Computed values

compound & symmetry & case & functional & remark & result \\
\hline
Rb₃LaCl₆ (rubidium lanthanum chloride) & R3̄, No. 148 & - & HISS & doubtful & hole effective mass m_h* harmonically averaged over directions 4.695 m0 \\
B3 C1 Pd8 & P422, No. 89 & - & DFT-PBEsol & - & average volume per atom 12 Å³ per atom \\
PtNi2CuGa4 & P4mm & - & DFT-PBEsol & - & N(E) within ~0.2 eV of E_F 0.366 states/eV per atom \\
Rb₂K₃F₅ (rubidium potassium fluoride) & C2/m, No. 12 & - & DFT-r2SCAN & - & formation energy per atom -2.9 eV/atom \\
Ba5 Ge2 Sb1 & I4/mcm, No. 140 & - & DFT-r2SCAN & - & B_0 28 GPa \\
As1 Au1 C2 Sc4 & P6̄m2, No. 187 & - & DFT-r2SCAN & - & bare conduction-electron plasma energy E_p 3.52 eV; minimum unscreened ħω_p over polarizations 0.49 eV; lowest volume plasmon energy E_p 12.67 eV; solar absorptance of an opaque sample 50 %; T_vis of a 10 nm film 19 %; spectral width of the hyperbolic regime 0.46 eV \\
Hf2IrNi3Si4 & P-4m2 & V substituting for Hf, 1 in 8 & PET-OMat-S (machine-learned potential) & - & energy of substitution 2.1 eV \\
C2 Hf1 N2 Ta1 Ti2 & Cm, No. 8 & 1 + 1 superlattice & PET-OMAD-S (machine-learned potential) & - & B_0 262 GPa \\